Computed values

Crystal  Space group  System  Functional  Result
ordered In0.8Al0.2Sb  I-4m2, tetragonal  -  BEEF-vdW  calculated energy gap 0.00 eV
SrCa5Mn4Ga2O16  Pm, monoclinic  -  r²SCAN+U  d ln μ/d ln V of the magnetic moment μ 0.45; bulk modulus B 152 GPa
alpha-quartz-type FePO4  P3121  -  r²SCAN+U and HSE06  maximum polar LO phonon wavenumber 1175 1/cm
Sr3Bi2  R-3, rhombohedral  -  HSE06+SOC  undoped a-axis Seebeck coefficient at 300 K 1 uV/K; undoped a-axis Seebeck coefficient at 600 K -50 uV/K; undoped a-axis Seebeck coefficient at 900 K -29 uV/K; intrinsic Seebeck coefficient along the c axis at 300 K 198 uV/K; intrinsic Seebeck coefficient along the c axis at 600 K 175 uV/K; intrinsic Seebeck coefficient along the c axis at 900 K 181 uV/K
Y2PtAg  Amm2  -  r2SCAN  elastic constant C11 124 GPa; elastic constant C12 71.3 GPa; elastic constant C13 83.6 GPa; elastic constant C22 108 GPa; elastic constant C23 67.0 GPa; elastic constant C33 133 GPa
Ba2In2O5  C2/c, monoclinic  Zn atom occupying an In lattice site (Zn_In), 1 in 8  HSE06  calculated gap between the highest occupied and lowest unoccupied levels 1.722 eV; M_tot per cell 1 μ_B; highest spin magnetic moment among all atomic sites 0.578 μ_B
ordered GaP0.8Sb0.2  Imm2, orthorhombic  +0.5% biaxial strain in the (100) plane  mBEEF  average in-plane stress (tensile positive) 0.878 GPa
KBeAs  P63/mmc  -  r2SCAN  B0 43 GPa